NaLiZnS2 [I-4m2] by WC -> unit cell volume (Z = 2) 185.5 Å³
GeSi7 [P-43m] by r²SCAN -> volume of the conventional unit cell (8 atoms) 163.3 Å³
Fe2Ni [Pnma] by r²SCAN -> volume of the unit cell 137.3 Å³, number of formula units Z 4
Mo<sub>2</sub>CuRh intermetallic [#123] by BEEF-vdW -> conventional cell volume 57.98 Å³, number of formula units Z 1
Nb<sub>3</sub>Mo<sub>5</sub> intermetallic [#229] by r²SCAN -> unit cell volume (Z = 2) 262.5 Å³
Pd30Zn4As [C2/m] by r²SCAN -> cell volume V (70 atoms) 1035 Å³
TaW2N3 [Pm] by rev-vdW-DF2 -> volume of the conventional unit cell (6 atoms) 62.50 Å³
AlVBO<sub>4</sub> [#74] by r²SCAN -> cell volume (28 atoms) 225.4 Å³